First-principles data

LaPd2InGa2 (space group No. 164) by DFT-r2SCAN => mean Bader charge (La) 1.54 e, mean Bader charge (Pd) -0.88 e, mean Bader charge (In) 0.47 e, mean Bader charge (Ga) -0.13 e
AmZn3P3 (space group No. 63) by DFT-r2SCAN => mean Bader charge (Am) 1.43 e, mean Bader charge (Zn) 0.65 e, mean Bader charge (P) -1.13 e
Ca2IrO4 (space group No. 142) by DFT-r2SCAN => mean Bader charge (Ca) 1.59 e, mean Bader charge (Ir) 1.74 e, mean Bader charge (O) -1.23 e
Y2Zr2O7 (space group No. 4) by DFT-r2SCAN => mean Bader charge (Y) 2.25 e, mean Bader charge (Zr) 2.63 e, mean Bader charge (O) -1.40 e
MnFeGa (space group No. 107) by DFT-r2SCAN => mean Bader charge (Mn) 0.33 e, mean Bader charge (Fe) -0.07 e, mean Bader charge (Ga) -0.25 e
Ba2Pt3AgSb4 (space group No. 115) by r2SCAN+rVV10 => mean Bader charge (Ba) 1.30 e, mean Bader charge (Pt) -1.04 e, mean Bader charge (Ag) -0.16 e, mean Bader charge (Sb) 0.17 e
Fe2Sn (space group Pnma) by DFT-r2SCAN => mean Bader charge (Fe) 0.06 e, mean Bader charge (Sn) -0.11 e
V4W3Rh (space group Pmmm) by DFT-r2SCAN => mean Bader charge (V) 0.84 e, mean Bader charge (W) -0.70 e, mean Bader charge (Rh) -1.29 e
benitoite-type BaZrSi3O9 by DFT-r2SCAN => mean Bader charge (Ba) 1.71 e, mean Bader charge (Zr) 2.78 e, mean Bader charge (Si) 3.33 e, mean Bader charge (O) -1.61 e
Hf4ZnC2As (space group No. 187) by DFT-r2SCAN => mean Bader charge (Hf) 1.75 e, mean Bader charge (Zn) -1.10 e, mean Bader charge (C) -2.25 e, mean Bader charge (As) -1.41 e
Er2Ni2Ga (space group No. 71) by DFT-r2SCAN => mean Bader charge (Er) 1.42 e, mean Bader charge (Ni) -1.05 e, mean Bader charge (Ga) -0.73 e
Sr4MgZn2 (space group No. 166) by DFT-r2SCAN => mean Bader charge (Sr) 1.12 e, mean Bader charge (Mg) -0.76 e, mean Bader charge (Zn) -1.86 e
Mg2Al4Si5O18 (space group P1) by DFT-r2SCAN => mean Bader charge (Mg) 1.78 e, mean Bader charge (Al) 2.58 e, mean Bader charge (Si) 3.35 e, mean Bader charge (O) -1.70 e
Nb3BrCl7 (space group Cm) by r2SCAN+rVV10 => mean Bader charge (Nb) 1.58 e, mean Bader charge (Br) -0.45 e, mean Bader charge (Cl) -0.61 e
C9H5BrO2 (space group No. 4) by r2SCAN+rVV10 => mean Bader charge (C) 0.21 e, mean Bader charge (H) 0.11 e, mean Bader charge (O) -1.20 e, mean Bader charge (Br) -0.10 e
U4C2N (space group No. 166) by DFT-r2SCAN => mean Bader charge (U) 1.33 e, mean Bader charge (C) -1.79 e, mean Bader charge (N) -1.74 e
NiFe5O8 (space group No. 12) by r2SCAN+U => mean Bader charge (Ni) 1.32 e, mean Bader charge (Fe) 1.79 e, mean Bader charge (O) -1.28 e
BaMgAu4In2 (space group No. 166) by DFT-r2SCAN => mean Bader charge (Ba) 1.34 e, mean Bader charge (Mg) 1.63 e, mean Bader charge (Au) -1.02 e, mean Bader charge (In) 0.56 e
La2Zn5Si3 (space group No. 115) by DFT-r2SCAN => mean Bader charge (La) 1.48 e, mean Bader charge (Zn) -0.28 e, mean Bader charge (Si) -0.52 e
Y2MgIr5B2 (space group No. 127) by DFT-r2SCAN => mean Bader charge (Y) 1.74 e, mean Bader charge (Mg) 1.61 e, mean Bader charge (Ir) -1.05 e, mean Bader charge (B) 0.07 e
Pd5Sb2 (space group No. 12) by DFT-r2SCAN => mean Bader charge (Pd) -0.23 e, mean Bader charge (Sb) 0.56 e
Mg5Pt4Cu (space group No. 123) by DFT-r2SCAN => mean Bader charge (Mg) 1.61 e, mean Bader charge (Pt) -1.69 e, mean Bader charge (Cu) -1.31 e
Rb2KNiF6 (space group No. 139) by r2SCAN+U => mean Bader charge (Rb) 0.91 e, mean Bader charge (K) 0.89 e, mean Bader charge (Ni) 1.74 e, mean Bader charge (F) -0.74 e
CaPdSn (space group No. 62) by DFT-r2SCAN => mean Bader charge (Ca) 1.39 e, mean Bader charge (Pd) -1.16 e, mean Bader charge (Sn) -0.23 e
ZrVFe (space group No. 38) by DFT-r2SCAN => mean Bader charge (Zr) 1.18 e, mean Bader charge (V) -0.12 e, mean Bader charge (Fe) -1.06 e
Na2LiAlH6 (space group No. 148) by DFT-r2SCAN => mean Bader charge (Na) 0.87 e, mean Bader charge (Li) 0.87 e, mean Bader charge (Al) 2.35 e, mean Bader charge (H) -0.83 e
La8CoZn2 (space group No. 12) by DFT-r2SCAN => mean Bader charge (La) 0.62 e, mean Bader charge (Co) -1.76 e, mean Bader charge (Zn) -1.59 e
HfTi2MnCo8 (space group R3m) by DFT-r2SCAN => mean Bader charge (Hf) 1.53 e, mean Bader charge (Ti) 1.35 e, mean Bader charge (Mn) 0.42 e, mean Bader charge (Co) -0.58 e
Sr4Ti3Nb2O15 (space group No. 166) by DFT-r2SCAN => mean Bader charge (Sr) 1.64 e, mean Bader charge (Ti) 2.35 e, mean Bader charge (Nb) 2.90 e, mean Bader charge (O) -1.29 e
La3Ni8Cu (space group No. 160) by DFT-r2SCAN => mean Bader charge (La) 1.20 e, mean Bader charge (Ni) -0.43 e, mean Bader charge (Cu) -0.16 e
TiV3Mo3 (space group P-1) by DFT-r2SCAN => mean Bader charge (Ti) 1.08 e, mean Bader charge (V) 0.36 e, mean Bader charge (Mo) -0.72 e
ScPt3Zn2 (space group P4/mmm) by DFT-r2SCAN => mean Bader charge (Sc) 1.63 e, mean Bader charge (Pt) -0.97 e, mean Bader charge (Zn) 0.64 e